Computed values

Within r²SCAN+rVV10 with HSE06 band edges, I on the Te site in CdTe (remark: further charges may be stable) is found to have a transition level above valence band (+1/0) of 1.56 eV and a transition level below conduction band (+1/0) of 0.01 eV. Experimentally, CdTe (F-43m) has a defect level below the conduction band of 14 meV, or 0.014 eV (for I, donor, Te site, photoluminescence).